Crystal & Space group & Theory & Result \\
\hline
Zn$_2$(BO$_3$)(OH) & P2$_1$ & DFT (r2SCAN) & density-of-states mass of conduction electrons 0.47 mₑ; 300 K effective density of conduction-band states N$_C$ 8e+18 cm^-3; ΔE to next CB 3.19 eV; m$_h$ 2.5 mₑ; density-of-states mass m$_d$* for holes 9.3 mₑ; N$_V$ (300 K) 7.1e+20 cm^-3 \\
RbOsO3 & P63/mmc & DFT (r2SCAN) & density-of-states mass of conduction electrons 4.3 mₑ; 300 K effective density of conduction-band states N$_C$ 2.2e+20 cm^-3; energy offset of the next same-spin conduction band 0.00 eV; m$_h$ 1.5 mₑ; density-of-states mass m$_d$* for holes 6.0 mₑ; N$_V$ (300 K) 3.6e+20 cm^-3 \\
YWO$_4$ & C2 & r2SCAN+U & density-of-states mass of conduction electrons 3.6 mₑ; 300 K effective density of conduction-band states N$_C$ 1.7e+20 cm^-3; energy offset of the next same-spin conduction band 0.04 eV; m$_h$ 11 mₑ; density-of-states mass m$_d$* for holes 15 mₑ; N$_V$ (300 K) 1.5e+21 cm^-3 \\
CuAuSe$_2$S$_2$ & P2$_1$/m & DFT (r2SCAN) & density-of-states mass of conduction electrons 1.0 mₑ; 300 K effective density of conduction-band states N$_C$ 2.5e+19 cm^-3; ΔE to next CB 0.73 eV; m$_h$ 0.87 mₑ; density-of-states mass m$_d$* for holes 1.5 mₑ; N$_V$ (300 K) 4.8e+19 cm^-3 \\
K$_2$Cd$_2$SnTe$_4$ & C2/m & r2SCAN+rVV10 & density-of-states mass of conduction electrons 0.64 mₑ; 300 K effective density of conduction-band states N$_C$ 1.3e+19 cm^-3; ΔE to next CB 0.02 eV; m$_h$ 0.59 mₑ; density-of-states mass m$_d$* for holes 2.5 mₑ; N$_V$ (300 K) 1e+20 cm^-3 \\
C$_{13}$H$_{11}$F$_6$N$_4$P & P2$_1$/m & r2SCAN+rVV10 & density-of-states mass of conduction electrons 18 mₑ; 300 K effective density of conduction-band states N$_C$ 1.9e+21 cm^-3; ΔE to next CB 0.00 eV; m$_h$ 3.2 mₑ; density-of-states mass m$_d$* for holes 5.7 mₑ; N$_V$ (300 K) 3.4e+20 cm^-3 \\
Ce$_3$Sb$_2$N$_2$ & C2/m & DFT (r2SCAN) & density-of-states mass of conduction electrons 7.0 mₑ; 300 K effective density of conduction-band states N$_C$ 4.6e+20 cm^-3; ΔE to next CB 0.01 eV; m$_h$ 1.1 mₑ; density-of-states mass m$_d$* for holes 1.9 mₑ; N$_V$ (300 K) 6.6e+19 cm^-3 \\
K$_2$S$_2$O$_6$ & P321 & DFT (r2SCAN) & density-of-states mass of conduction electrons 2.6 mₑ; 300 K effective density of conduction-band states N$_C$ 1e+20 cm^-3; ΔE to next CB 0.09 eV; m$_h$ 3.1 mₑ; density-of-states mass m$_d$* for holes 9.9 mₑ; N$_V$ (300 K) 7.8e+20 cm^-3 \\
Cs2ZrGe3O9 & P63/m & DFT (r2SCAN) & density-of-states mass of conduction electrons 0.48 mₑ; 300 K effective density of conduction-band states N$_C$ 8.5e+18 cm^-3; ΔE to next CB 1.10 eV; m$_h$ 5.4 mₑ; density-of-states mass m$_d$* for holes 11 mₑ; N$_V$ (300 K) 9.2e+20 cm^-3 \\
KSb2 & C2/m & r2SCAN+rVV10 & density-of-states mass of conduction electrons 0.29 mₑ; 300 K effective density of conduction-band states N$_C$ 4e+18 cm^-3; ΔE to next CB 0.72 eV; m$_h$ 0.55 mₑ; density-of-states mass m$_d$* for holes 2.6 mₑ; N$_V$ (300 K) 1e+20 cm^-3 \\
Ba$_2$CuCl$_6$ & P2$_1$/c & r2SCAN+rVV10 & density-of-states mass of conduction electrons 12 mₑ; 300 K effective density of conduction-band states N$_C$ 1.1e+21 cm^-3; energy offset of the next same-spin conduction band 0.00 eV; opposite-spin CB edge relative to the overall CB minimum 4.13 eV; m$_h$ 14 mₑ; density-of-states mass m$_d$* for holes 5.9 mₑ \\
Na$_3$CePu$_2$S$_6$ & C2/m & DFT (r2SCAN) & density-of-states mass of conduction electrons 9.7 mₑ; 300 K effective density of conduction-band states N$_C$ 7.6e+20 cm^-3; energy offset of the next same-spin conduction band 0.01 eV; opposite-spin CB edge relative to the overall CB minimum 0.99 eV; density-of-states mass m$_d$* for holes 17 mₑ; N$_V$ (300 K) 1.8e+21 cm^-3 \\